{"formula": "LaMnCuC", "sg": "P4/nmm", "xc": "r²SCAN", "stiffness matrix element C11 [GPa]": 163, "stiffness matrix element C12 [GPa]": 73.8, "stiffness matrix element C13 [GPa]": 50.6, "stiffness matrix element C33 [GPa]": 174, "stiffness matrix element C44 [GPa]": 19.4, "stiffness matrix element C66 [GPa]": 77.1}
{"formula": "Ti2MoNi9", "sg": "No. 123", "xc": "r²SCAN", "3d orbital population per Ti atom (occupied states)": 2.9, "centre of gravity of the occupied Ti 3d states with respect to the Fermi energy [eV]": -3.26, "4d orbital population per Mo atom (occupied states)": 5.4, "centre of gravity of the occupied Mo 4d states with respect to the Fermi energy [eV]": -3.47, "3d orbital population per Ni atom (occupied states)": 8.8, "centre of gravity of the occupied Ni 3d states with respect to the Fermi energy [eV]": -2.65}
{"formula": "CdGeBr4", "sg": "No. 12", "xc": "BEEF-vdW", "bulk modulus B [GPa]": 14}
{"formula": "RbLuFeO3", "sg": "No. 63", "xc": "r2SCAN+U shifted to the HSE06 gap", "calculated offset of the absorption onset above the band gap [eV]": 0.30, "direct-transition absorption onset at α = 10 × 10⁴ cm⁻¹ [eV]": 3.93, "α at 589 nm (direct transitions only) [per μm]": 0.00, "maximum theoretical PV efficiency for a 0.5-micrometer-thick absorber (direct absorption only) [%]": 7.0}
{"formula": "beryllium tetraboride (BeB4)", "sg": "No. 229", "xc": "r²SCAN", "calculated electronic band gap [eV]": 0.00}
{"formula": "Bi2Ga4O9", "sg": "Pbam", "xc": "r2SCAN+rVV10", "E_f [eV per atom]": -1.90}
{"formula": "Ir2B", "sg": "No. 194", "xc": "r²SCAN", "R(450 nm) [%]": 57, "R(550 nm) [%]": 61, "R(633 nm) [%]": 56, "R(650 nm) [%]": 54}
{"formula": "ErCuP2", "sg": "No. 62", "xc": "r²SCAN", "average Bader charge of Er [e]": 1.71, "average Bader charge of Cu [e]": 0.18, "average Bader charge of P [e]": -0.95}